Calculated properties

## body-centered cubic columbium
CHGNet 0.3.0 (machine-learned potential) results
volume of the unit cell: 36.93 Å³
number of atoms in the cell: 2

## Eu2(CN2)Br2 [C2/m]
r2SCAN results
unit cell volume (14 atoms): 312.6 Å³

## ScTi2B4 [Immm]
optB88-vdW results
unit cell volume: 144.9 Å³
number of atoms in the cell: 14

## Fe3GaC [Pm-3m]
OFR2 results
conventional cell volume: 53.20 Å³
number of atoms in the cell: 5

## chalcopyrite BeSiAs2 [I-42d]
HSE06 results
cell volume (16 atoms): 301.8 Å³
volume per atom: 18.86 Å³

## C11b niobium disilicide
CHGNet 0.3.0 (machine-learned potential) results
volume of the conventional unit cell (6 atoms): 89.68 Å³

## UPt5Al2 [I4/mmm]
PBEsol results
volume of the unit cell: 253.2 Å³
number of formula units Z: 2

## La2Co2Cu [Immm]
r2SCAN results
unit-cell volume: 199.3 Å³
number of atoms in the cell: 10

## CaC2 [I4/mmm]
PET-OMat-S (machine-learned potential) results
unit-cell volume (Z = 2): 96.54 Å³
volume per atom: 16.09 Å³

## BaSnNb2O8 [C2/m]
MACE-MPA-0 (machine-learned potential) results
cell volume (24 atoms): 434.8 Å³

## strontium digallide [P6/mmm]
SCAN results
unit cell volume (3 atoms): 76.89 Å³

## Bi2Ge2S5 [P-3m1]
r2SCAN+rVV10 results
unit cell volume (Z = 1): 208.9 Å³

## Sn2GeN4 [P2_1/m]
LAK results
unit-cell volume: 217.7 Å³
number of atoms in the cell: 14

## ScInAl2N4 [I-4]
PET-OMat-S (machine-learned potential) results
volume of the unit cell: 204.7 Å³
number of atoms in the cell: 16
volume per atom: 12.80 Å³

## ZrPdSb [Pnma]
r2SCAN results
unit cell volume: 236.5 Å³
number of atoms in the cell: 12

## Mg3In [Fm-3m]
r2SCAN results
conventional cell volume (16 atoms): 353.9 Å³
volume per atom: 22.12 Å³

## ScZrFe2Si2C [Cm]
r2SCAN results
conventional cell volume: 191.0 Å³
number of formula units Z: 2

## distrontium nitride [R-3m]
PET-OMAD-S (machine-learned potential) results
unit cell volume (hexagonal axes, 9 atoms): 274.6 Å³
volume per atom: 30.51 Å³

## NaLiGa2Te4 [I-4]
PET-OMAD-S+D3(BJ) (machine-learned potential) results
unit cell volume (16 atoms): 479.3 Å³

## ScIn3O6 [Pcca]
r2SCAN results
unit cell volume: 1025 Å³
number of atoms in the cell: 80

## cadmium silicon diarsenide [P3m1]
LDA results
unit-cell volume: 94.73 Å³
number of atoms in the cell: 4

## quaternary Heusler MnCoNiSn [F-43m]
PET-OMat-S (machine-learned potential) results
cell volume V: 219.4 Å³
number of formula units Z: 4

## NiCo16FeS16 [P4/mmm]
r2SCAN results
unit cell volume: 463.1 Å³
number of formula units Z: 1

## Ge3C [P3m1]
LDA results
conventional cell volume: 66.40 Å³
number of formula units Z: 1

## Sr3US6 [R-3c]
r2SCAN+rVV10 results
unit cell volume (hexagonal axes, Z = 6): 1617 Å³

## Sc2FeAl4Ge2 [I4/mmm]
PBEsol results
unit cell volume (Z = 2): 300.8 Å³

## aluminum(III) oxide [Pbcn]
r2SCAN results
unit cell volume (20 atoms): 166.3 Å³

## (COTe)(CO2)7 [R3]
r2SCAN results
unit cell volume (hexagonal axes): 1410 Å³
number of formula units Z: 3

## magnetoplumbite (lead hexaferrite)
RPBE results
volume of the conventional unit cell (Z = 2): 716.8 Å³
volume per atom: 11.20 Å³

## Al4PAs3 [Amm2]
MACE-MPA-0 (machine-learned potential) results
unit cell volume: 362.5 Å³
number of formula units Z: 2

## TiAu9 [C2/m]
EAM (force field) results
conventional cell volume: 344.0 Å³
number of atoms in the cell: 20

## BeZn3S4 [P-43m]
SevenNet-0 (machine-learned potential) results
volume of the conventional unit cell: 149.1 Å³
number of formula units Z: 1